triclinic Fe₂Pd₇Pt₂ (P1̄, triclinic) was studied in r2SCAN meta-GGA, where its elastic modulus c24 equals 12.3 GPa, its elastic modulus c25 equals -11.1 GPa, its elastic modulus c26 equals 29.0 GPa, its elastic modulus c34 equals 3.5 GPa, its elastic modulus c35 equals 25.9 GPa and its elastic modulus c36 equals -6.5 GPa.

monoclinic Sr₂IrNbO₆ (P2₁/m, monoclinic) was studied in r2SCAN meta-GGA, where its elastic modulus c44 equals 59.3 GPa, its elastic modulus c55 equals 120 GPa, its elastic modulus c66 equals 55.5 GPa, its elastic modulus c15 equals -13.7 GPa, its elastic modulus c25 equals 22.2 GPa and its elastic modulus c35 equals 18.2 GPa.

cubic Pd₂ZnIn (Fm3̄m, cubic) was studied in r2SCAN meta-GGA, where its elastic modulus c11 equals 155 GPa, its elastic modulus c12 equals 141 GPa and its elastic modulus c44 equals 58.7 GPa.

Within r2SCAN meta-GGA, orthorhombic Sc₂Mg₃Ni₂ (Cmmm, orthorhombic) is found to have an elastic modulus c44 of 37.2 GPa, an elastic modulus c55 of 49.6 GPa and an elastic modulus c66 of 56.5 GPa.

Within r2SCAN meta-GGA, Sc2CuSe (Cmcm) is found to have an elastic modulus c11 of 140 GPa, an elastic modulus c12 of 40.8 GPa, an elastic modulus c13 of 87.8 GPa, an elastic modulus c22 of 161 GPa, an elastic modulus c23 of 57.5 GPa and an elastic modulus c33 of 134 GPa.

Within r2SCAN meta-GGA, GdPt (Pnma) is found to have an elastic modulus c11 of 128 GPa, an elastic modulus c12 of 94.1 GPa, an elastic modulus c13 of 76.7 GPa, an elastic modulus c22 of 152 GPa, an elastic modulus c23 of 102 GPa and an elastic modulus c33 of 157 GPa.

Within r2SCAN meta-GGA, rhombohedral La₂Rh₃Au (R3̄m, rhombohedral) is found to have an elastic modulus c11 of 197 GPa, an elastic modulus c12 of 99.9 GPa, an elastic modulus c13 of 107 GPa, an elastic modulus c33 of 210 GPa, an elastic modulus c44 of 33.7 GPa and an elastic modulus c14 of 11.5 GPa.

Ca4Au3Sn (R-3m) was studied in r2SCAN meta-GGA, where its elastic modulus c11 equals 86.9 GPa, its elastic modulus c12 equals 38.0 GPa, its elastic modulus c13 equals 29.2 GPa, its elastic modulus c33 equals 86.9 GPa, its elastic modulus c44 equals 25.9 GPa and its elastic modulus c14 equals -4.6 GPa.

tetragonal VCrMn₂ (P4/mmm, tetragonal) was studied in r2SCAN meta-GGA, where its elastic modulus c11 equals 216 GPa, its elastic modulus c12 equals 37.0 GPa, its elastic modulus c13 equals 39.3 GPa, its elastic modulus c33 equals 211 GPa, its elastic modulus c44 equals 88.5 GPa and its elastic modulus c66 equals 87.0 GPa.

Within r2SCAN meta-GGA, monoclinic ZrTi₂Pd₄P₄ (Pm, monoclinic) is found to have an elastic modulus c11 of 201 GPa, an elastic modulus c12 of 115 GPa, an elastic modulus c13 of 109 GPa, an elastic modulus c22 of 223 GPa, an elastic modulus c23 of 124 GPa and an elastic modulus c33 of 288 GPa.

orthorhombic Cd₂GeP₄ (Pnma, orthorhombic) was studied in r2SCAN meta-GGA, where its elastic modulus c44 equals 26.8 GPa, its elastic modulus c55 equals 28.9 GPa and its elastic modulus c66 equals 21.7 GPa.

triclinic C₁₄H₁₅NO₂ (P1̄, triclinic) was studied in r²SCAN+rVV10, where its elastic modulus c45 equals -0.2 GPa, its elastic modulus c46 equals -0.7 GPa and its elastic modulus c56 equals 0.3 GPa.